Na2TbYSe4 [P2/m]
functional: r2SCAN+rVV10
mean Bader basin volume V_Bader of Na: 9.5 Å3
mean Bader basin volume V_Bader of Tb: 16.7 Å3
mean Bader basin volume V_Bader of Y: 15.1 Å3
mean Bader basin volume V_Bader of Se: 37.7 Å3

beryllium telluride (BeTe) [Cmc2_1]
functional: DFT (PBEsol)
Debye temperature from elastic constants: 329.8 K

C12H10Cl2Cu2N2 [P2_1/c]
functional: r2SCAN+rVV10
exfoliation energy: 18.8 meV Å⁻²
exfoliation energy E_exf: 36 meV/atom
depth of the monolayer valence band maximum below the vacuum level: 3.75 eV
1L electron affinity: 3.37 eV
monolayer thickness t (top to bottom atomic plane): 4.35 Å

PdPtS2 [Pmmm], calculated at 300 K
functional: r2SCAN meta-GGA
force from third-order IFCs as % of that from second-order IFCs at classical thermal displacements: 14
four-phonon percentage of the total scattering rate of heat-carrying phonons: 8
percentage contribution of tunneling to thermal conductivity: 0.00

BaMnIrO6 [P312]
functional: r2SCAN+U
mean Bader basin volume V_Bader of Ba: 25.7 Å3
mean Bader basin volume V_Bader of Mn: 6.7 Å3
mean Bader basin volume V_Bader of Ir: 10.9 Å3
mean Bader basin volume V_Bader of O: 14.4 Å3

PtN2 [Pa-3], O on N's site
functional: r2SCAN with HSE06 band edges
number of unpaired electrons (q = +1): 0.00
number of unpaired electrons (q = 0): 1
number of unpaired electrons (q = -1): 0.00

Y5Mg4Al4 [I4/m]
functional: r2SCAN meta-GGA
elastic constant C11: 67.8 GPa
elastic constant C12: 54.9 GPa
elastic constant C13: 43.4 GPa
elastic constant C33: 87.1 GPa
elastic constant C44: 51.8 GPa
elastic constant C66: 45.7 GPa

C4H3Cl4O4Rb [P-1]
functional: r2SCAN+rVV10
H–O nearest-neighbor distance: 1.07 Å
H–C nearest-neighbor distance: 1.09 Å
C–O nearest-neighbor distance: 1.22 Å
C–Cl nearest-neighbor distance: 1.76 Å
Rb–O nearest-neighbor distance: 2.89 Å

LaMg3In2 [Immm]
functional: r2SCAN meta-GGA
interband contribution to ε2 at 0.5 eV: 39
interband contribution to ε2 at 0.75 eV: 36
interband contribution to ε2 at 1 eV: 37
interband contribution to ε2 at 1.25 eV: 36
interband contribution to ε2 at 1.5 eV: 38
interband contribution to ε2 at 2 eV: 31

a-Ta0.53Nb0.47O2.5
functional: r2SCAN+rVV10
remark: a learned potential made the glass; the cells have voids
specific heat capacity in the harmonic approximation at 100 K: 0.154 kJ/(kg K)
specific heat capacity in the harmonic approximation at 150 K: 0.227 kJ/(kg K)
specific heat capacity in the harmonic approximation at 200 K: 0.284 kJ/(kg K)
specific heat capacity in the harmonic approximation at 250 K: 0.327 kJ/(kg K)
specific heat capacity in the harmonic approximation at 300 K: 0.359 kJ/(kg K)
specific heat capacity in the harmonic approximation at 400 K: 0.402 kJ/(kg K)

a-As48Te52
functional: r2SCAN+rVV10
remark: a learned potential made the glass; its conductivities tend to be high
k_min(300 K) in the Cahill-Pohl model: 0.25 W m⁻¹ K⁻¹
Cahill–Pohl κ_min(T → ∞): 0.26 W m⁻¹ K⁻¹
longitudinal sound velocity: 2.24 km s⁻¹
S-wave velocity: 1.20 km s⁻¹

Zn8AlO5(BO3)2(OH)3 [C2]
functional: r2SCANh
magnetization M: 0.0 μB per atom

Cs3VCl6·4H2O [Immm]
functional: r2SCAN+U
distance to the convex hull: 0.0 meV/atom
theoretical density: 2.70 g cm⁻³
lab value: density 2.74 g/cm³ (single crystal)

V4OF11 [C2]
functional: r2SCAN+U
μ_O: 0.18 μB

Ru2InSb5 [P2_1]
functional: r2SCAN+rVV10
enthalpy of formation: -0.2 eV/atom

CeTiGe2 [P2_1/m]
functional: r2SCAN meta-GGA
theoretical density: 6.53 g cm⁻³
energy above the convex hull of competing phases: 78 meV/atom
E_coh: 4.82 eV/atom
DOS at the Fermi level: 0.46 per eV per atom

Na3NbS4(101) surface [P-42_1c]
functional: r2SCAN+rVV10
valence band maximum below the vacuum level: 4.9 eV

GaSe/ZnPS3 van der Waals heterostructure
functional: r2SCAN+rVV10
interlayer binding energy per unit area: 13.00 meV Å⁻²
interlayer distance: 3.577 Å
dipole-induced potential step at the interface: 0.028 eV

ZnFeF4 [Cmmm]
functional: r2SCAN+U and HSE06
highest LO frequency of the IR-active modes: 538 cm-1

ScZrSi2Bi2 [P4mm]
functional: PET-MAD-S 1.6 (machine-learned potential)
enthalpy of formation: -0.4 eV/atom

Sr2NbN3 [C2/c], strontium-site lithium, site (0.24, 0.2, 0.86), multiplicity 8, Wyckoff letter f
functional: r2SCAN with HSE06 band edges
ZPL position for electron capture by a center of charge 0: 2.81 eV
lattice relaxation energy for electron capture by the 0 charge state: 0.41 eV
⟨ħω⟩ (e⁻ capture, initial q = 0): 60 meV
lower bound on the HR factor for electron capture at charge 0: 6.9
classical barrier height Eb for radiationless electron capture at defect charge 0: 3.47 eV
Eem (radiative e⁻ capture, initial charge 0): 2.40 eV

Hf2TiNi2Pd2P4 [Pm]
functional: r2SCAN meta-GGA
interband contribution to ε2 at 3 eV: 13
interband contribution to ε2 at 5 eV: 8.7

scandium sesquisulfide (Sc2S3) [R-3c], biaxially strained by +1.6% in the (11-20) plane, cell otherwise fixed
functional: DFT (PBEsol)
energy relative to the unstrained structure: 6.197 meV/atom
average in-plane normal stress (+ tensile, − compressive): 2.923 GPa

C20H15ClN2O [P-1]
functional: r2SCAN+rVV10
effective mass of electrons: 5.00 mₑ

Ac2MgMnS5 [Cmc2_1]
functional: r2SCAN meta-GGA
distance to the convex hull: 2 meV/atom
E_coh: 5.00 eV/atom
theoretical density: 5.50 g cm⁻³
formation energy with SOC: -2.025 eV/atom

CuSeO3 [P21/c], at 600 K
functional: r2SCAN+rVV10
κL along a: 2.2 W m⁻¹ K⁻¹
LTC along the b-axis: 2.5 W m⁻¹ K⁻¹
κL,c: 3.4 W m⁻¹ K⁻¹

C2H2Cl4 [P2_1/c]
functional: TASK
computed minimum direct band gap: 6.290 eV

NiIn2 [P4/mmm]
functional: DFT (PBEsol)
minimum optical phonon frequency ω_min at the Γ point (imaginary modes negative): 77.18 cm-1

β-magnesium pyrovanadate, vanadium-site silicon, Wyckoff 2i, at 0.36 0.29 0.86 in direct coordinates
functional: HSE06 hybrid DFT
acceptor ionization energy (0/-1): 1.11 eV
(0/-1) CTL below the CBM: 3.35 eV

beta-BaCu2S2, under uniaxial strain of +1.5% in the [110] direction
functional: AM05
computed Eg: 0.4 eV
lab value: unstrained BaCu2S2 (α, Pnma): band gap 2.3 eV

HfZr2Pd4Sb4 [I-42m], hole-type charge carriers
functional: HSE06 + SOC
thermopower at 600 K for a doping level of 1e+18 cm⁻³: 654 uV/K
thermopower at 600 K for a doping level of 1e+19 cm⁻³: 459 uV/K
thermopower at 600 K for a doping level of 1e+20 cm⁻³: 273 uV/K
thermopower at 600 K for a doping level of 1e+21 cm⁻³: 112 uV/K

AgMg2InSe4 [I-42m], magnesium-site lithium, at the chemical potential limit most favorable to the defect
functional: r2SCAN+rVV10 with HSE06 band edges
remark: further charges may be stable
charge-state +1 formation energy (EF at the VB maximum): 1.47 eV
charge-state 0 formation energy (EF at the VB maximum): 1.02 eV
charge-state -1 formation energy (EF at the VB maximum): 1.51 eV